DFT results

Q: What does WC give for VCoGe (No. 216)?
A: The unit cell volume (12 atoms) is 163.7 Å³ and the volume per atom is 13.64 Å³.

Q: What does MS-PBEl give for cubic perovskite barium metasilicate (No. 221)?
A: The unit cell volume is 55.37 Å³ and the number of atoms in the cell is 5.

Q: What does r2SCAN+rVV10 give for Sr2CeInS5 (Cmc21)?
A: The unit cell volume is 898.2 Å³ and the number of formula units Z is 4.

Q: What does r2SCAN meta-GGA give for Nb₂SiS (No. 25)?
A: The unit cell volume is 65.20 Å³, the number of formula units Z is 1 and the volume per atom is 16.30 Å³.

Q: What does HSE06+D3 give for CBr2Se4 (Pna21)?
A: The unit cell volume is 806.9 Å³ and the number of atoms in the cell is 28.

Q: What does DFT (PBE) give for Si₂O₃I₂ (No. 150)?
A: The unit cell volume (Z = 1) is 213.8 Å³.

Task: estimate the HSE06 hybrid DFT result for AgZn₃GaS₅ (No. 20).
Answer: unit cell volume 825.6 Å³ and number of atoms in the cell 40

Task: estimate the GFN1-xTB (tight binding) result for bct carbon (No. 139).
Answer: unit cell volume (8 atoms) 46.86 Å³

Q: What does r2SCAN meta-GGA give for TiPtPd2Si4 (Pm) (remark: doubtful: it relaxed to a cell whose proportions differ from the given one's by over 8%)?
A: The unit cell volume (Z = 1) is 122.0 Å³.

Q: What does r2SCAN meta-GGA give for La₇TiNb₂₄O₇₂ (No. 1)?
A: The unit cell volume (Z = 1) is 1457 Å³.

Task: estimate the r2SCAN+rVV10 result for stannous bromide (No. 58).
Answer: unit cell volume (6 atoms) 206.9 Å³

Task: estimate the r2SCAN meta-GGA result for HfTaNb (P4/nmm).
Answer: unit cell volume (Z = 2) 116.5 Å³

Task: estimate the PBEsol+D3 result for LaAlSe₂ (No. 31).
Answer: unit cell volume 187.0 Å³, number of atoms in the cell 8 and volume per atom 23.37 Å³

Task: estimate the PET-OMAD-S (machine-learned potential) result for Hf₃Au₄ (No. 139).
Answer: unit cell volume (14 atoms) 258.0 Å³

Task: estimate the r2SCAN meta-GGA result for LaPt3Ga5 (Pnma).
Answer: unit cell volume 640.1 Å³ and number of atoms in the cell 36

Q: What does r2SCAN meta-GGA give for Rb(H₂SeO₃)(HSeO₃) (No. 19)?
A: The unit cell volume is 664.3 Å³ and the number of formula units Z is 4.